Crystal, Space group, System, Functional, Remark, Result
Re12Zn5B, No. 157, -, "a learned potential, on a structure that the potential relaxed and DFT didn't", -, "MLIP-relaxed volume (no DFT relaxation) 14.39 Å^3/atom; energy of formation ΔEf from a machine-learned interatomic potential at the geometry optimized with that potential rather than DFT 0.101 eV atom⁻¹; MLP-predicted formation energy with respect to competing phases for a structure relaxed by the MLP only, without DFT 163 meV per atom"
ZnTe, No. 181, "(11-20) biaxial strain, ε = +1.2%", WC, -, lowest zone-center optical phonon frequency (negative if imaginary) 33.18 1/cm
FeNb3S6, P6322, -, r2SCAN, -, enthalpy of formation -1.2 eV atom⁻¹
NbSe3, No. 11, temperature: 300 K, r2SCAN+rVV10, -, cubic force at classical thermal amplitudes (% of harmonic) 15; four-phonon percentage of the total scattering rate of heat-carrying phonons 4; tunnelling contribution as a percentage of thermal conductivity 4
Er7FeI12, No. 148, -, r2SCAN, -, mean atomic volume 37 Å^3/atom
L12 ZrIr3, -, -, r2SCAN, -, enthalpy of formation -0.8 eV atom⁻¹
ZrSi2O6, No. 15, "antisite Si on the Zr sublattice (Si_Zr), at the chemical potential limit most favorable to the defect", r2SCAN with HSE06 band edges, further charges may be stable, E_form (EF at midgap) 2.03 eV
L10 NbIr (101) deposited on cubic CaO (100), -, -, r2SCAN+rVV10 with HSE06 band edges, this method failed a lab check: a barrier's change between two metals on one substrate, Schottky barrier height for electrons 1.91 eV; Schottky barrier height for holes 3.40 eV